Computed values

* TaMoCoRh (space group Pmmm): r²SCAN volume 14.2 Å³ per atom
* GaAl4AsSb4 (space group Imm2): TASK hole mass (harmonic mean over directions) 0.222 m_e
* CsH2SI (space group P21/m), Te substituting for I, 1 in 6: MS0 net spin moment of the cell 1.002 μB, largest spin moment on one atom 0.446 μB
* Al4VO7 (space group Cmcm): r2SCAN+U mean phonon frequency (Al) 479 cm-1, mean phonon frequency (V) 226 cm-1, mean phonon frequency (O) 504 cm-1
* CuAuIn2S4 (space group Fmm2): r²SCAN (remark: signs depend on the cell's orientation) Pockels coefficient (r42) -6.13 pm/V, Pockels coefficient (r33) -4.26 pm/V, Pockels coefficient (r51) 4.02 pm/V, Pockels coefficient (r23) -3.84 pm/V, Pockels coefficient (r13) 1.96 pm/V
* La6OsI10 (space group P-1): r2SCAN+rVV10 shifted to the HSE06 gap refractive index at 589 nm (at 15° from c) 2.05, refractive index at 589 nm (at 17° from a) 2.18, refractive index at 589 nm (at 33° from b) 2.48
* YCo4Ga8 (space group I4/mmm): r²SCAN lead of the best altermagnetic order over the best other -0.6 meV per magnetic atom
* NaGaSe2 (space group Pna2_1): r²SCAN shear modulus 11 GPa, Young's modulus 28 GPa
* HfFeSi (space group Pnma): r²SCAN states at the Fermi level per eV per atom of its element (Hf 5d) 0.20, states at the Fermi level per eV per atom of its element (Fe 3d) 0.34, states at the Fermi level per eV per atom of its element (Si 3p) 0.046
* MgAgAu (space group Imm2): r²SCAN (remark: metallic, and in good metals electrons carry most of the heat) bulk over shear modulus 4.42, longitudinal sound speed 3.42 km/s, transverse sound speed 1.43 km/s, mean sound speed 1.61 km/s, Debye temperature 185 K, minimum lattice thermal conductivity 0.52 W/(m K)
* Ti2W10Al3Cu (space group Fmm2): r²SCAN volume 15.3 Å³ per atom
* Bi2WO6 (space group Pca21): r2SCANh calculated band gap 3.33 eV
* K2NaAlO3 (space group Cmme): r²SCAN energy above hull 0.0 meV/atom, cohesive energy 4.34 eV/atom, density 2.75 g/cm³
* W4BC (space group P2/c), biaxial ε∥ = -0.75%, (100) plane: r²SCAN volume 12.7 Å³ per atom
* Heusler Co2NbAl (space group Fm-3m): r²SCAN formation energy -0.46 eV per atom
* EuSb2O6 (space group P-31m): r²SCAN calculated band gap 0.00 eV
* YNi4Ge2(2 0 1) surface (space group P4_2/mnm), nonmagnetic calculation: r²SCAN work function 4.11 eV
* La3PSeS (space group C2): HSEsol density of states within about 0.4 eV of the Fermi level 0.359 states/eV per atom, energy of mixing from La3PSe2 and La3PS2 in the Immm structure 5.156 meV/atom
* BaVF5 (space group C2/c): r2SCAN+U and HSE06 electronic permittivity 2.11, ionic permittivity 4.36, refractive index 1.45, birefringence 0.036, reflectance below the gap 0.034, electronic polarisability 8.16 Å³ per formula unit
* NiSbP (space group P213): r²SCAN formation energy -0.23 eV per atom
* Ag2Al2Se3S (space group C2): r²SCAN highest mode slope 9.8 cm-1/GPa, highest mode Gruneisen parameter 1.29, bulk modulus 55 GPa
* Np2SbO2 (space group I4/mmm): r2SCAN+rVV10 net magnetic moment 0.00 μB per atom
* Mg2BrCl3 (space group R-3m), native Br interstitial, growth conditions most conducive to defect formation: r2SCAN+rVV10 with HSE06 band edges formation energy with Fermi level at valence band top (charge +2) 2.11 eV, formation energy with Fermi level at valence band top (charge +1) 1.46 eV, formation energy with Fermi level at valence band top (charge 0) 3.92 eV
* La2YBi3 (space group P-3m1): r2SCAN+rVV10 plasma frequency 1.43 eV, rms Fermi velocity 5.14 ×10⁵ m/s, resistivity times mean free path 127 ×10⁻¹⁶ Ω m², lowest plasma frequency 1.40 eV, highest plasma frequency 1.44 eV, resistivity times mean free path along best axis 126 ×10⁻¹⁶ Ω m²
* NbSiC2 (space group R3m): r²SCAN volume 12.3 Å³ per atom
* tetragonal iron hemiboride: revTPSS net magnetic moment 1.27 μB per atom [expt.: saturation moment per atom = 1.27 μB (extrapolated to 0 K)]
* C6H2B2Cl2O4 (space group P-1), at p = 4 GPa: HSE06+D3 calculated band gap 4.07 eV
* NbMoTe4 (space group C2/m): r2SCAN+rVV10 states at the Fermi level 0.40 per eV per atom
* InGaB2As4 (space group P1): r2SCAN+D3(BJ)-ATM calculated widest gap near the Fermi level 0.441 eV, calculated gap between filled and empty levels 0.441 eV
* ZrTi3Ge2 (space group Fmm2), +2.4% uniaxial strain along [100], other dimensions held: PBEsol density of states within about 0.2 eV of the Fermi level 0.686 states/eV per atom, energy relative to the unstrained cell 7.235 meV/atom, uniaxial stress, positive in tension 5.508 GPa
* glassy Si–Ti–Y–O (29.6 at.% Si, 2.4 at.% Ti, 1.7 at.% Y and 66.4 at.% O): a learned potential density 2.339 g/cm³, number density 65.333 atoms/nm³, mean coordination of the cations 4.109
* SrCoAsO6 (space group P312): r2SCAN+U and HSE06 highest polar longitudinal frequency 723 cm-1